Calculated properties

Crystal; Space group; Method; Result; experiment
AuMg5Zn2; I4/mcm; r2SCAN meta-GGA; "energy above the convex hull 56 meV per atom; E_coh per atom 2.09 eV/atom; Fermi-level density of states 0.24 per eV per atom; band-structure Sommerfeld coefficient γ_band 4.48 mJ/(mol K²); mass per unit volume 4.90 g/cm³; ΔEf with SOC -0.229 eV/atom"; -
Nb2WMo; F-43m; r2SCAN meta-GGA; "energy above the convex hull 25 meV per atom; E_coh per atom 6.69 eV/atom; Fermi-level density of states 0.58 per eV per atom; band-structure Sommerfeld coefficient γ_band 5.52 mJ/(mol K²); mass per unit volume 11.58 g/cm³; ΔEf with SOC -0.064 eV/atom"; -
AgAl2MgSr; Imm2; r2SCAN meta-GGA; "energy above the convex hull 22 meV per atom; E_coh per atom 2.96 eV/atom; Fermi-level density of states 0.45 per eV per atom; band-structure Sommerfeld coefficient γ_band 5.25 mJ/(mol K²); mass per unit volume 3.89 g/cm³"; -
Sc4C2PH; Cmcm; r2SCAN meta-GGA; "energy above the convex hull 0.0 meV per atom; E_coh per atom 5.63 eV/atom; Fermi-level density of states 0.007 per eV per atom; band-structure Sommerfeld coefficient γ_band 0.136 mJ/(mol K²); mass per unit volume 3.52 g/cm³"; -
Sc6Ag5Au; Cmmm; r2SCAN meta-GGA; "energy above the convex hull 12 meV per atom; E_coh per atom 3.87 eV/atom; Fermi-level density of states 0.68 per eV per atom; band-structure Sommerfeld coefficient γ_band 19.1 mJ/(mol K²); mass per unit volume 7.03 g/cm³; ΔEf with SOC -0.382 eV/atom"; -
ScHf3N4; Pm-3m; r2SCAN meta-GGA; "energy above the convex hull 7 meV per atom; E_coh per atom 7.29 eV/atom; Fermi-level density of states 0.26 per eV per atom; band-structure Sommerfeld coefficient γ_band 4.80 mJ/(mol K²); mass per unit volume 11.49 g/cm³; ΔEf with SOC -2.002 eV/atom"; -
Si5Sn; P2/m; DFT (PBEsol); "lowest zone-center optical phonon frequency (negative if imaginary) 59.22 cm^-1; isotropically averaged linear thermal expansion coefficient (TEC) at 300 K 2.264 10⁻⁶/K; overall Grueneisen parameter (T = 300 K) 0.351; Cp (300 K) 125.34 J/(mol K); entropy (298.15 K) 144.18 J/(mol K)"; -
BaMg2O3; Immm; PET-OMAD-S (machine-learned potential); "lowest zone-center optical phonon frequency (negative if imaginary) 102.1 cm^-1; isotropically averaged linear thermal expansion coefficient (TEC) at 300 K 12.26 10⁻⁶/K; overall Grueneisen parameter (T = 300 K) 1.614; Cp (300 K) 123.48 J/(mol K); entropy (298.15 K) 126.42 J/(mol K)"; -
L12 Ni3Pt; Pm-3m; PBEsol+DMFT; Sommerfeld coefficient 38.864 mJ/(mol K²); -
Cu2Pt4Rh3; C2/m; r2SCAN meta-GGA; "energy above the convex hull 46 meV per atom; E_coh per atom 5.26 eV/atom; Fermi-level density of states 1.15 per eV per atom; band-structure Sommerfeld coefficient γ_band 24.39 mJ/(mol K²); mass per unit volume 16.01 g/cm³; ΔEf with SOC -0.061 eV/atom"; -
Ni2PdSi4; R-3m; r2SCAN meta-GGA; "energy above the convex hull 23 meV per atom; E_coh per atom 5.00 eV/atom; Fermi-level density of states 0.24 per eV per atom; band-structure Sommerfeld coefficient γ_band 3.99 mJ/(mol K²); mass per unit volume 5.88 g/cm³"; -
FeRhSn4; I422; r2SCAN meta-GGA; "energy above the convex hull 129 meV per atom; E_coh per atom 3.93 eV/atom; Fermi-level density of states 0.52 per eV per atom; band-structure Sommerfeld coefficient γ_band 7.38 mJ/(mol K²); mass per unit volume 8.90 g/cm³; ΔEf with SOC -0.070 eV/atom"; -
O4Rb2Zn3; C2/c; r2SCAN meta-GGA; "Cv(50 K) 53.1 J/(mol K); Cv(100 K) 108.0 J/(mol K); Cv(200 K) 167.4 J/(mol K); Cv(298 K) 192.6 J/(mol K); Cv(600 K) 215.1 J/(mol K); Cv(1000 K) 221.4 J/(mol K)"; -
Ga2LaRh3; P6/mmm; PBEsol+DMFT; Sommerfeld coefficient 8.184 mJ/(mol K²); -
Br6CrRh; C2; r2SCAN+U+rVV10; "phonon entropy at 50 K 41.6 J/(mol K); phonon entropy at 100 K 112.8 J/(mol K); phonon entropy at 200 K 222.4 J/(mol K); phonon entropy at 298 K 296.0 J/(mol K); phonon entropy at 600 K 431.2 J/(mol K); phonon entropy at 1000 K 532.0 J/(mol K)"; -
AlCu; Cm; r2SCAN meta-GGA; "energy above the convex hull 102 meV per atom; E_coh per atom 3.88 eV/atom; Fermi-level density of states 0.23 per eV per atom; band-structure Sommerfeld coefficient γ_band 1.06 mJ/(mol K²); mass per unit volume 5.70 g/cm³"; AlCu (η, C2/m): density = 5.31 g/cm³